DFT results

r²SCAN run on Na2GeRuO6 in C2/c finished: unit-cell volume (40 atoms) = 474.8 Å³
GGA-PBEsol run on NiO in Cmc21 finished: unit-cell volume = 80.93 Å³, number of atoms in the cell = 8
GGA-PBEsol run on Y3Al4N7 in C2/m finished: unit-cell volume = 315.2 Å³, number of atoms in the cell = 28, volume per atom = 11.26 Å³
GGA-PBEsol run on rock salt YS in Fm-3m finished: unit-cell volume = 162.5 Å³, number of formula units Z = 4, volume per atom = 20.31 Å³
r²SCAN run on Pb5Sn4Te10 in R-3m finished: unit-cell volume (hexagonal axes) = 1945 Å³, number of formula units Z = 3
GGA-PBEsol run on RuNi2Cu in P-6m2 finished: unit-cell volume (4 atoms) = 46.11 Å³
r²SCAN run on MnCo2In3 in P4/mmm (remark: doubtful) finished: unit-cell volume = 97.23 Å³, number of formula units Z = 1
GGA-PBEsol run on La5P4Sb in C2/m finished: unit-cell volume = 559.0 Å³, number of atoms in the cell = 20
r²SCAN run on Rb2ZnBr4 in I4/mmm finished: unit-cell volume (Z = 2) = 469.9 Å³, volume per atom = 33.56 Å³
r²SCAN run on FeCo5Ga4 in P4/mmm finished: unit-cell volume (10 atoms) = 116.4 Å³
r2SCAN+D3(BJ) run on WS2 in R-3m finished: unit-cell volume (hexagonal axes) = 161.4 Å³, number of formula units Z = 3
r2SCAN+rVV10 run on PbWSe4 in I41/a finished: unit-cell volume (Z = 4) = 687.3 Å³
PET-OMAD-S (machine-learned potential) run on Be2PN3 in Cmc21 finished: unit-cell volume (Z = 4) = 187.4 Å³, volume per atom = 7.809 Å³
HSE run on wulfenite (PbMoO4) in I41/a finished: unit-cell volume (Z = 4) = 363.8 Å³, volume per atom = 15.16 Å³
SCAN+rVV10 run on In2SnCl2Br2 in C2/m finished: unit-cell volume = 445.3 Å³, number of atoms in the cell = 14
r²SCAN run on SmCuO2 in R-3m finished: unit-cell volume (hexagonal axes) = 197.6 Å³, number of atoms in the cell = 12